Computed values

crystal  symmetry  theory  electron effective mass m* [m₀]  expt.
AlSb  -  r2SCAN+rVV10  0.35  electron mass = 0.39 m_e (300 K)
Pb2Tb2O7  Fd-3m  r2SCAN  0.33  -
CaZrO3  P4/mbm  r2SCAN  0.58  -
NaMg3CdP3  Pmm2  HSE06  0.38  -